Simulation summary

- NbAl₂ (Pmmn): optPBE-vdW cell volume (6 atoms) 103.7 Å³
- Ca₂AgGa (Fm3̄m): DFT (r2SCAN) unit cell volume (Z = 4) 394.6 Å³
- Li₄MnF₈ (P2): r2SCAN+U cell volume 140.5 Å³, number of atoms in the cell 13, volume per atom 10.81 Å³
- ordered HfFeIrAl₀.₅Ga₀.₅ (P4̄m2): DFT (r2SCAN) unit-cell volume 231.5 Å³, number of atoms in the cell 16, volume per atom 14.47 Å³
- Sc₃SnO₂ (P6₃/mmc): DFT (r2SCAN) volume of the unit cell 176.4 Å³, number of atoms in the cell 12
- Cs₂RbCrF₇ (Cmmm): PBE+U volume of the unit cell (44 atoms) 895.4 Å³, volume per atom 20.35 Å³
- B27 titanium monosilicide: hybrid DFT (HSE06) cell volume 116.5 Å³, number of formula units Z 4
- NiCu₃Ga (Cmcm): DFT (r2SCAN) conventional cell volume 238.6 Å³, number of atoms in the cell 20
- Sr₂HfRuO₆ (I4/m): DFT (PBEsol) cell volume 252.4 Å³, number of atoms in the cell 20
- antiperovskite Cu₄N: DFT (r2SCAN) conventional cell volume (Z = 1) 56.02 Å³
- PrNiGa (Pnma): DFT (PBE) cell volume 234.4 Å³, number of atoms in the cell 12
- Cs₂NaScI₆ (Fm3̄m): PET-OMAD-S (machine-learned potential) cell volume (40 atoms) 1663 Å³, volume per atom 41.59 Å³
- Rb₂O₈IBr (I4̄m2): DFT (PBEsol) cell volume 463.0 Å³, number of formula units Z 2, volume per atom 19.29 Å³
- Tl2In3At5 (C2/m): r2SCAN+rVV10 unit cell volume 860.8 Å³, number of formula units Z 2
- Ga₂Al₃PBi₄ (R3m): SevenNet-0 (machine-learned potential) unit cell volume (hexagonal axes) 910.7 Å³, number of formula units Z 3
- calcite-type gallium borate (R3̄c): PET-MAD-S 1.6 (machine-learned potential) conventional cell volume (hexagonal axes, Z = 6) 257.7 Å³
- RaYAuSe₃ (Cmcm): r2SCAN+rVV10 unit cell volume 655.4 Å³, number of formula units Z 4
- α-rhodium(III) oxide: hybrid DFT (HSE06) cell volume (hexagonal axes, 30 atoms) 312.3 Å³, volume per atom 10.41 Å³
- NaH (Fm-3m): DFT (PBEsol) unit cell volume 110.0 Å³, number of formula units Z 4
- GaHf₂O₄ (R3̄m): DFT (r2SCAN) unit-cell volume (hexagonal axes) 332.8 Å³, number of atoms in the cell 21, volume per atom 15.85 Å³
- Sn₂Ta₂O₇ (C2/m): DFT (LDA) unit cell volume (22 atoms) 290.3 Å³
- Ba3GaO4F (I4/mcm): DFT (PBEsol) cell volume V 603.4 Å³, number of formula units Z 4
- IrMoO5 (P-1): r2SCAN+rVV10 unit cell volume 154.6 Å³, number of atoms in the cell 14
- GeC (P-6m2): DFT (LDA) unit-cell volume 95.13 Å³, number of atoms in the cell 8